Simulation summary

LDA run on AgCr4NiTe8 [F-43m] (remark: another spin order may be lower) finished: net moment per formula unit = 10.30 μB
PBEsol run on Fe2LuLaO6 [R32, rhombohedral] (remark: another spin order may be lower) finished: net moment per formula unit = 5.78 μB
r2SCAN run on Ga2Cd4O7 [P63/mmc, hexagonal] finished: net moment per formula unit = 0.00 μB
PBE run on CrCsP2Te7 [C2, monoclinic] (remark: another spin order may be lower) finished: net moment per formula unit = 3.00 μB
r2SCAN run on KLuS2 [R-3m] finished: net moment per formula unit = 0.00 μB
PBEsol run on Zr2CN [P63/mmc] finished: net moment per formula unit = 0.00 μB
r2SCAN run on Gd2SiMoO8 [I-4, tetragonal] (remark: another spin order may be lower) finished: net moment per formula unit = 14.00 μB
r2SCAN run on Al3Fe8 [R-3m, rhombohedral] finished: net moment per formula unit = 19.52 μB
PBEsol run on In4Se3 [Pnnm, orthorhombic] finished: net moment per formula unit = 0.00 μB
r²SCAN+U+rVV10 run on Co5Te4O12Br2 [C2/c, monoclinic] finished: net moment per formula unit = 0.00 μB
r2SCAN run on Ni2Ge [Pnma] finished: net moment per formula unit = 0.00 μB
PBE run on LaCa2Ba3Si3 [P4/nmm, tetragonal] finished: net moment per formula unit = 0.71 μB